DFT results

Formula, Space group, Method, Maximum Stoner factor
rhombohedral Zr2H3S2, R3m, linear response in LDA, 0.62